Compound & Symmetry & Case & Theory & Remark & Result \\
\hline
orthorhombic BaAgScSe$_{2}$S & Cmcm & conduction-band electrons & HSE06 + SOC & - & S (900 K, doping 1e+18 cm⁻³) -619 μV K⁻¹; S (900 K, doping 1e+19 cm⁻³) -422 μV K⁻¹; S (900 K, doping 1e+20 cm⁻³) -233 μV K⁻¹; S (900 K, doping 1e+21 cm⁻³) -88 μV K⁻¹ \\
orthorhombic cadmium diphosphide & Pna2$_{1}$ & conduction-band electrons & HSE06 + SOC & - & S (900 K, doping 1e+18 cm⁻³) -682 μV K⁻¹; S (900 K, doping 1e+19 cm⁻³) -484 μV K⁻¹; S (900 K, doping 1e+20 cm⁻³) -289 μV K⁻¹; S (900 K, doping 1e+21 cm⁻³) -114 μV K⁻¹ \\
Te2O5 & P21 & holes & HSE06 + SOC & - & S (900 K, doping 1e+18 cm⁻³) 776 μV K⁻¹; S (900 K, doping 1e+19 cm⁻³) 578 μV K⁻¹; S (900 K, doping 1e+20 cm⁻³) 379 μV K⁻¹; S (900 K, doping 1e+21 cm⁻³) 179 μV K⁻¹ \\
monoclinic CuSnSbSe$_{3}$ & P2$_{1}$/m & mobile holes (h⁺) & r2SCAN + SOC & The undoped crystal's own electrons and holes change the coefficient by 10 μV/K or more up to 10¹⁹ per cm³ at 600 K and up to 10²⁰ at 900 K, and the second set's often at heavier doping and lower temperature too. Those values, of which some even have their sign reversed, hang on the gap, and on giving electrons and holes the same relaxation time. r2SCAN usually makes a gap too narrow. HSE06 gives these bands a gap of 0.66 eV & S (900 K, doping 1e+18 cm⁻³) -7 μV K⁻¹; S (900 K, doping 1e+19 cm⁻³) 91 μV K⁻¹; S (900 K, doping 1e+20 cm⁻³) 235 μV K⁻¹; S (900 K, doping 1e+21 cm⁻³) 92 μV K⁻¹ \\
monoclinic Sr$_{7}$W$_{4}$O$_{19}$ & C2/m & conduction-band electrons & HSE06 + SOC & - & S (900 K, doping 1e+18 cm⁻³) -733 μV K⁻¹; S (900 K, doping 1e+19 cm⁻³) -534 μV K⁻¹; S (900 K, doping 1e+20 cm⁻³) -335 μV K⁻¹; S (900 K, doping 1e+21 cm⁻³) -134 μV K⁻¹ \\
podlesnoite (BaCa$_{2}$(CO$_{3}$)$_{2}$F$_{2}$) & - & conduction-band electrons & HSE06 + SOC & - & S (900 K, doping 1e+18 cm⁻³) -722 μV K⁻¹; S (900 K, doping 1e+19 cm⁻³) -524 μV K⁻¹; S (900 K, doping 1e+20 cm⁻³) -326 μV K⁻¹; S (900 K, doping 1e+21 cm⁻³) -136 μV K⁻¹ \\
Sc2(SeO3)2(SeO4) & P21/c & electrons & r2SCAN + SOC & The electrons are so heavy that they may hop rather than move in bands, which the calculation assumes & S (900 K, doping 1e+18 cm⁻³) -777 μV K⁻¹; S (900 K, doping 1e+19 cm⁻³) -578 μV K⁻¹; S (900 K, doping 1e+20 cm⁻³) -380 μV K⁻¹; S (900 K, doping 1e+21 cm⁻³) -178 μV K⁻¹ \\
orthorhombic AuInSnS$_{3}$ & Cmcm & mobile holes (h⁺) & r2SCAN + SOC & The undoped crystal's own electrons and holes change the coefficient by 10 μV/K or more up to 10¹⁸ per cm³ at 900 K, and the second set's often at heavier doping and lower temperature too. Those values hang on the gap, and on giving electrons and holes the same relaxation time. r2SCAN usually makes a gap too narrow. HSE06 gives these bands a gap of 1.26 eV & S (900 K, doping 1e+18 cm⁻³) 407 μV K⁻¹; S (900 K, doping 1e+19 cm⁻³) 416 μV K⁻¹; S (900 K, doping 1e+20 cm⁻³) 229 μV K⁻¹; S (900 K, doping 1e+21 cm⁻³) 96 μV K⁻¹ \\
Ba4YCuW2O12 & P4/mmm, tetragonal & mobile electrons & HSE06 + SOC & - & S (900 K, doping 1e+18 cm⁻³) -612 μV K⁻¹; S (900 K, doping 1e+19 cm⁻³) -417 μV K⁻¹; S (900 K, doping 1e+20 cm⁻³) -220 μV K⁻¹; S (900 K, doping 1e+21 cm⁻³) -59 μV K⁻¹ \\
In3AsSe3 & Pmn21 & electrons & HSE06 + SOC & - & S (900 K, doping 1e+18 cm⁻³) -374 μV K⁻¹; S (900 K, doping 1e+19 cm⁻³) -190 μV K⁻¹; S (900 K, doping 1e+20 cm⁻³) -63 μV K⁻¹ \\
monoclinic AgPSe$_{3}$ & C2/m & conduction-band electrons & HSE06 + SOC & - & S (900 K, doping 1e+18 cm⁻³) -726 μV K⁻¹; S (900 K, doping 1e+19 cm⁻³) -530 μV K⁻¹; S (900 K, doping 1e+20 cm⁻³) -334 μV K⁻¹; S (900 K, doping 1e+21 cm⁻³) -148 μV K⁻¹ \\
monoclinic TeSe$_{3}$O$_{9}$ & Cc & conduction-band electrons & r2SCAN + SOC & - & S (900 K, doping 1e+18 cm⁻³) -727 μV K⁻¹; S (900 K, doping 1e+19 cm⁻³) -529 μV K⁻¹; S (900 K, doping 1e+20 cm⁻³) -330 μV K⁻¹; S (900 K, doping 1e+21 cm⁻³) -131 μV K⁻¹ \\
monoclinic CsTh$_{2}$(PO$_{4}$)$_{3}$ & C2/c & conduction-band electrons & HSE06 + SOC & The electrons are so heavy that they may hop rather than move in bands, which the calculation assumes & S (900 K, doping 1e+18 cm⁻³) -848 μV K⁻¹; S (900 K, doping 1e+19 cm⁻³) -650 μV K⁻¹; S (900 K, doping 1e+20 cm⁻³) -451 μV K⁻¹; S (900 K, doping 1e+21 cm⁻³) -250 μV K⁻¹ \\
UH12C8O6 & No. 2 & p-type conduction & HSE06 + SOC & - & S (900 K, doping 1e+18 cm⁻³) 771 μV K⁻¹; S (900 K, doping 1e+19 cm⁻³) 572 μV K⁻¹; S (900 K, doping 1e+20 cm⁻³) 374 μV K⁻¹; S (900 K, doping 1e+21 cm⁻³) 172 μV K⁻¹ \\
tetragonal Cd$_{2}$SnSiAs$_{4}$ & I$\bar{4}$2m & mobile holes (h⁺) & r2SCAN + SOC & The undoped crystal's own electrons and holes change the coefficient by 10 μV/K or more up to 10¹⁹ per cm³ at 300 K, up to 10²⁰ at 600 K and up to 10²⁰ at 900 K, and the second set's often at heavier doping and lower temperature too. Those values, of which some even have their sign reversed, hang on the gap, and on giving electrons and holes the same relaxation time. r2SCAN usually makes a gap too narrow & S (900 K, doping 1e+18 cm⁻³) -38 μV K⁻¹; S (900 K, doping 1e+19 cm⁻³) -26 μV K⁻¹; S (900 K, doping 1e+20 cm⁻³) 97 μV K⁻¹; S (900 K, doping 1e+21 cm⁻³) 128 μV K⁻¹ \\
anhydrite II (anhydrous calcium sulfate) & - & mobile holes (h⁺) & r2SCAN + SOC & - & S (900 K, doping 1e+18 cm⁻³) 860 μV K⁻¹; S (900 K, doping 1e+19 cm⁻³) 661 μV K⁻¹; S (900 K, doping 1e+20 cm⁻³) 463 μV K⁻¹; S (900 K, doping 1e+21 cm⁻³) 268 μV K⁻¹ \\
alpha-Ga$_{4}$GeO$_{8}$ & - & conduction-band electrons & r2SCAN + SOC & - & S (900 K, doping 1e+18 cm⁻³) -477 μV K⁻¹; S (900 K, doping 1e+19 cm⁻³) -282 μV K⁻¹; S (900 K, doping 1e+20 cm⁻³) -114 μV K⁻¹ \\
Sb2Se2S & R-3m & holes & r2SCAN + SOC & The undoped crystal's own electrons and holes change the coefficient by 10 μV/K or more up to 10¹⁸ per cm³ at 300 K, up to 10¹⁹ at 600 K and up to 10²⁰ at 900 K, and the second set's often at heavier doping and lower temperature too. Those values hang on the gap, and on giving electrons and holes the same relaxation time. r2SCAN usually makes a gap too narrow. HSE06 gives these bands a gap of 0.18 eV & S (900 K, doping 1e+18 cm⁻³) 35 μV K⁻¹; S (900 K, doping 1e+19 cm⁻³) 141 μV K⁻¹; S (900 K, doping 1e+20 cm⁻³) 244 μV K⁻¹; S (900 K, doping 1e+21 cm⁻³) 116 μV K⁻¹ \\
orthorhombic Sr$_{2}$CaP$_{4}$ & Fdd2 & conduction-band electrons & HSE06 + SOC & - & S (900 K, doping 1e+18 cm⁻³) -683 μV K⁻¹; S (900 K, doping 1e+19 cm⁻³) -485 μV K⁻¹; S (900 K, doping 1e+20 cm⁻³) -291 μV K⁻¹; S (900 K, doping 1e+21 cm⁻³) -119 μV K⁻¹ \\
orthorhombic barium magnesium tetrafluoride & Cmcm & mobile holes (h⁺) & r2SCAN + SOC & The holes are so heavy that they may hop rather than move in bands, which the calculation assumes & S (900 K, doping 1e+18 cm⁻³) 941 μV K⁻¹; S (900 K, doping 1e+19 cm⁻³) 743 μV K⁻¹; S (900 K, doping 1e+20 cm⁻³) 544 μV K⁻¹; S (900 K, doping 1e+21 cm⁻³) 347 μV K⁻¹ \\
half-Heusler HfIrSb & F$\bar{4}$3m & mobile holes (h⁺) & HSE06 + SOC & - & S (900 K, doping 1e+18 cm⁻³) 646 μV K⁻¹; S (900 K, doping 1e+19 cm⁻³) 449 μV K⁻¹; S (900 K, doping 1e+20 cm⁻³) 259 μV K⁻¹; S (900 K, doping 1e+21 cm⁻³) 116 μV K⁻¹ \\
orthorhombic calcium dichloride & Pnnm & mobile holes (h⁺) & HSE06 + SOC & - & S (900 K, doping 1e+18 cm⁻³) 868 μV K⁻¹; S (900 K, doping 1e+19 cm⁻³) 670 μV K⁻¹; S (900 K, doping 1e+20 cm⁻³) 472 μV K⁻¹; S (900 K, doping 1e+21 cm⁻³) 276 μV K⁻¹ \\
triclinic C$_{4}$H$_{5}$ON$_{2}$I & P$\bar{1}$ & mobile holes (h⁺) & HSE06 + SOC & - & S (900 K, doping 1e+18 cm⁻³) 755 μV K⁻¹; S (900 K, doping 1e+19 cm⁻³) 556 μV K⁻¹; S (900 K, doping 1e+20 cm⁻³) 358 μV K⁻¹; S (900 K, doping 1e+21 cm⁻³) 162 μV K⁻¹ \\
rhombohedral hafnium(IV) sulfide & R$\bar{3}$m & conduction-band electrons & HSE06 + SOC & - & S (900 K, doping 1e+18 cm⁻³) -686 μV K⁻¹; S (900 K, doping 1e+19 cm⁻³) -488 μV K⁻¹; S (900 K, doping 1e+20 cm⁻³) -292 μV K⁻¹; S (900 K, doping 1e+21 cm⁻³) -122 μV K⁻¹ \\
rhombohedral Li$_{4}$Ta$_{3}$NbO$_{12}$ & R3 & conduction-band electrons & HSE06 + SOC & - & S (900 K, doping 1e+18 cm⁻³) -806 μV K⁻¹; S (900 K, doping 1e+19 cm⁻³) -608 μV K⁻¹; S (900 K, doping 1e+20 cm⁻³) -409 μV K⁻¹; S (900 K, doping 1e+21 cm⁻³) -210 μV K⁻¹ \\
Mg3V2O8 & Cmce & electrons & r2SCAN + SOC & The electrons are so heavy that they may hop rather than move in bands, which the calculation assumes & S (900 K, doping 1e+18 cm⁻³) -867 μV K⁻¹; S (900 K, doping 1e+19 cm⁻³) -668 μV K⁻¹; S (900 K, doping 1e+20 cm⁻³) -470 μV K⁻¹; S (900 K, doping 1e+21 cm⁻³) -272 μV K⁻¹ \\
monoclinic GeP$_{7}$ & P2$_{1}$/c & conduction-band electrons & r2SCAN + SOC & The undoped crystal's own electrons and holes change the coefficient by 10 μV/K or more up to 10¹⁹ per cm³ at 900 K, and the second set's often at heavier doping and lower temperature too. Those values hang on the gap, and on giving electrons and holes the same relaxation time. r2SCAN usually makes a gap too narrow. HSE06 gives these bands a gap of 1.12 eV & S (900 K, doping 1e+18 cm⁻³) -94 μV K⁻¹; S (900 K, doping 1e+19 cm⁻³) -476 μV K⁻¹; S (900 K, doping 1e+20 cm⁻³) -318 μV K⁻¹; S (900 K, doping 1e+21 cm⁻³) -138 μV K⁻¹ \\
monoclinic Sr$_{2}$Sc$_{2}$O$_{5}$ & C2/m & mobile holes (h⁺) & HSE06 + SOC & - & S (900 K, doping 1e+18 cm⁻³) 811 μV K⁻¹; S (900 K, doping 1e+19 cm⁻³) 612 μV K⁻¹; S (900 K, doping 1e+20 cm⁻³) 415 μV K⁻¹; S (900 K, doping 1e+21 cm⁻³) 224 μV K⁻¹ \\
tetragonal Cs$_{3}$CdH$_{5}$ & I4/mcm & mobile holes (h⁺) & HSE06 + SOC & - & S (900 K, doping 1e+18 cm⁻³) 620 μV K⁻¹; S (900 K, doping 1e+19 cm⁻³) 422 μV K⁻¹; S (900 K, doping 1e+20 cm⁻³) 232 μV K⁻¹; S (900 K, doping 1e+21 cm⁻³) 74 μV K⁻¹ \\